Calculated properties

Compound & Space group & System & Functional & Remark & Result \\
\hline
InxAl1−xAs (x = 0.6875)/GaSb heterojunction on a (110) InAs substrate & - & - & HSE06+SOC & - & barrier height for electrons going from the first layer to the second layer 0.697 eV; barrier height for holes going from the first layer to the second layer -0.724 eV; computed bandgap of the first layer 0.647 eV; computed bandgap of the second layer 0.619 eV \\
stannite Cu2ZnGeS4 & I-42m & substitutional cadmium on the zinc site, on 1 of 5 sublattice sites & r2SCAN+rVV10 & - & energy of substitution 0.40 eV \\
Gd2W4O15 & P21/c & at 300 K & r2SCAN & - & phonon frequency below which 50% of the heat is carried for a grain size of 100 nm 33 cm⁻¹ \\
YScPtCu & Amm2 & - & r2SCAN & - & electric field gradient V_zz at Y -3.81 ×10²¹ V/m²; Y quadrupolar asymmetry parameter η_Q 0.08; electric field gradient V_zz at Sc 1.96 ×10²¹ V/m²; Sc quadrupolar asymmetry parameter η_Q 0.07; size of the Sc NMR quadrupolar coupling C_Q 10.4 MHz; highest Sc NQR frequency 2.23 MHz \\
CaPt2GaSi & P4/nmm & - & HSE06 & doubtful: it includes the strain energy of another functional's geometry & formation enthalpy -1.02 eV atom⁻¹ \\
amorphous SiZrOxNy (Si:Zr = 88:12, O:N = 22:78) & - & - & r2SCAN & a learned potential made the glass & DC dielectric constant 10.459 \\
LaSc3Al8 & P3m1 & - & r2SCAN & - & bare intraband plasma frequency ħω_p 3.41 eV; minimum Drude plasma frequency over polarization directions 3.30 eV; lowest plasmon excitation energy 14.33 eV; −ε′/ε″ (633 nm) 0.06; solar absorptance of an opaque sample 39 %; daylight transmission at 10 nm thickness 17 % \\
Hf8C2N3 & C2/m & (100) surface, 10.5 Å film & HSE06 & - & computed energy band gap 0.00 eV \\
Ca3Co2O7 & Cmc21 & - & r2SCAN+U & - & stiffness coefficient c44 72.0 GPa; stiffness coefficient c55 76.1 GPa; stiffness coefficient c66 89.0 GPa \\
NbW5Mo4 & P4/mmm & (110) surface, 6.7 Å film & r2SCAN & - & work function 4.78 eV \\
BaNi & P63/mmc & - & r2SCAN+rVV10 & - & E_exf per unit area 38.8 meV/Å^2; per-atom exfoliation energy 147 meV/atom; N(E_F) of the monolayer 0.52 per eV per atom; single-layer work function Φ 2.76 eV; monolayer total magnetic moment 0.71 μB per formula unit \\
zinc-blende ZnTe & - & - & r2SCAN+SOC & - & thermoelectric power of the undoped crystal at 900 K -515 μV K⁻¹ \\
Co3Pt5 & P4/mmm & (110) surface plane, 9.5 Å thick film & HSEsol & - & work function 5.12 eV \\
NaGe3P3 & Pmc21 & - & r2SCAN & - & hull distance 0.0 meV/atom; E_coh per atom 3.49 eV atom⁻¹; crystallographic density D_x 3.48 g/cm³ \\
Sc5AsS5 & C2/m & - & r2SCAN & - & N_3d(E_F) of Sc in states/(eV·Sc atom) 0.58; N_4s(E_F) of As in states/(eV·As atom) 0.002; N_4p(E_F) of As in states/(eV·As atom) 0.063; N_3p(E_F) of S in states/(eV·S atom) 0.047 \\
Nb3Rh3Ir2 & Pmmm & - & r2SCAN & - & bare intraband plasma frequency ħω_p 4.93 eV; minimum Drude plasma frequency over polarization directions 4.04 eV; lowest plasmon excitation energy 12.62 eV; solar absorptance of an opaque sample 36 %; daylight transmission at 10 nm thickness 11 %; width of the hyperbolic region 0.00 eV \\